First-principles data

SrNi2O6 (P-31m) (on the lattice of SrPt2O6) was studied in PBEsol+DMFT, where its γ equals 25.371 mJ/(mol K²).